Simulation summary

formula, symmetry, functional, result, experiment
wurtzite LiF, P63mc, HSE06, computed least direct gap 10.02 eV, "LiF (Fm-3m): band gap = 13.6 eV (direct, at zone centre)"
C13H16ClN5O3PtS, P-1, r2SCAN+rVV10, nearest neighbours (Pt–N) 2.02 Å; nearest neighbours (Pt–Cl) 2.31 Å, -